Simulation summary

formula & method & cell volume (Z = 4) [Å³] \\
\hline
rock-salt lead monotelluride & PET-MAD-S 1.6 (machine-learned potential) & 281.0 \\